[r2SCAN+U+rVV10] Co2MnO6 (P-1): compression modulus = 80 GPa
[PET-MAD-S 1.6 (machine-learned potential)] In2SnMoO8 (Cmmm): compression modulus = 182 GPa
[DFT (r2SCAN)] K2BeO2 (P21/c): compression modulus = 40 GPa
[r2SCAN+rVV10] PdGeTe4 (P2/m): compression modulus = 65 GPa
[EAM (force field)] PdCu5Ag3 (Imm2): compression modulus = 122 GPa
[r2SCAN+U] SrCo2(AsO4)2 (P-1): compression modulus = 73 GPa
[r2SCAN+rVV10] InSn3Sb (R3m): compression modulus = 45 GPa
[DFT (r2SCAN)] YPd4Ga8 (I4/mmm): compression modulus = 120 GPa
[DFT (r2SCAN)] YMgPtZn (F-43m): compression modulus = 92 GPa
[r2SCAN+rVV10] MgMnIn4Se8 (R3m): compression modulus = 62 GPa
[DFT (r2SCAN)] ScV3O9 (C2/c): compression modulus = 34 GPa
[DFT (r2SCAN)] Ba6SrMg5 (Immm): compression modulus = 15 GPa
[HSEsol] rock salt titanium mononitride (Fm-3m): compression modulus = 331 GPa; vs lab value: bulk modulus 318 GPa (rock-salt)
[DFT (r2SCAN)] Ca2Pd2Si (Immm): compression modulus = 76 GPa
[DFT (r2SCAN)] Zr6Rh16Si7 (Fm-3m): compression modulus = 228 GPa
[DFT (r2SCAN)] Si2ON2 (Cmc21): compression modulus = 136 GPa